| formula | space group | case | method | remark | result |
|---|---|---|---|---|---|
| Ag₃Zn₃Al | P6₃/m, no. 176 | - | r2SCAN meta-GGA | - | interband ε_2 at 3 eV 16; interband ε_2 at 5 eV 3.0 |
| Tl₃VSe₄ | I4̄3m, no. 217 | holes in the valence band | HSE06 with spin–orbit coupling | - | Seebeck coefficient (1e+18 cm⁻³ doping, 600 K) 780 μV K⁻¹; Seebeck coefficient (1e+19 cm⁻³ doping, 600 K) 582 μV K⁻¹; Seebeck coefficient (1e+20 cm⁻³ doping, 600 K) 384 μV K⁻¹; Seebeck coefficient (1e+21 cm⁻³ doping, 600 K) 186 μV K⁻¹ |
| Ca₃Au₃In (1 0 0) | Pnma, no. 62 | Ca termination above Au | r2SCAN meta-GGA | - | work function φ 3.10 eV |
| pyrite-type SnO₂ | - | Y_Sn, sublattice concentration 1/8 | SevenNet-l3i5+D3(BJ) (machine-learned potential) | - | substitutional energy -3.53 eV |
| La₂Pd₆GaB | Pmmn, no. 59 | - | r2SCAN meta-GGA | - | Ga quadrupolar coupling magnitude 36.9 MHz; maximum gallium nuclear quadrupole resonance (NQR) frequency 18.5 MHz; main component V_zz of the EFG tensor at B -0.13 ×10²¹ V/m²; (V_xx − V_yy)/V_zz at the B site 0.63; B quadrupolar coupling magnitude 0.126 MHz; maximum boron nuclear quadrupole resonance (NQR) frequency 0.067 MHz |
| TiRuGa | I4mm, no. 107 | - | r2SCAN meta-GGA | - | small-sphere absorption in water over the 400–700 nm range 7.4 μm²/μm³; small-sphere absorption in water over the 700–1350 nm range 3.3 μm²/μm³ |
| CaAg6F12 | P1 | - | r2SCAN meta-GGA | - | average Bader volume per Ag atom 17.4 Å^3; average Bader volume per Ca atom 11.6 Å^3; average Bader volume per F atom 14.3 Å^3 |
| interface of AlGaN (56.25% Al) with In₀.₁₂₅Al₀.₁₂₅Ga₀.₇₅N, coherently strained to (0001)-oriented GaN | - | - | HSE06 with spin–orbit coupling | - | conduction band lineup (second layer measured from the first layer) -0.863 eV; calculated band gap E_g of the first layer 4.217 eV; calculated band gap E_g of the second layer 2.932 eV |
| SrZn2Sb2 | Pnma | temperature: 300, carriers: electrons, doping: 19 | r2SCAN meta-GGA | - | μ_e (AMSET, 300 K, second-best axis) 186 cm²/Vs; fraction of electron scattering due to polar phonons in the pure crystal at 300 K 90 %; polar optical phonon scattering rate of electrons in the pure crystal at 300 K 35.9 per ps; μ_e (n = 10¹⁹ cm⁻³, 300 K, AMSET) 157 cm²/Vs; AMSET n-type conductivity at 300 K for n = 10¹⁹ cm⁻³ 251 S/cm; maximum n-type power factor along the best axis at 300 K (AMSET) 42.3 μW/(cm K²) |
| HfNi₇ | Fm3̄m, no. 225 | - | r2SCAN meta-GGA | metallic, and in good metals electrons carry most of the heat | bulk modulus divided by modulus of rigidity 2.29; longitudinal elastic wave velocity (v_l) 5.46 km/s; transverse speed of sound 2.87 km/s; average speed of sound 3.21 km/s; Debye temperature (Θ_D) 422 K; minimum lattice thermal conductivity 1.2 W m⁻¹ K⁻¹ |
| YAgNiF₆ | P3̄1c, no. 163 | - | r2SCAN+U | - | C11 105 GPa; C12 69.7 GPa; C13 39.1 GPa; C33 37.7 GPa; C44 13.1 GPa; C15 3.9 GPa |
| CaMg₃SiN₄ | I4₁/a, no. 88 | Al_Si | r2SCAN with HSE06 band edges | further charges may be stable | number of unpaired spins in charge state 0 1; number of unpaired spins in charge state -1 0.00 |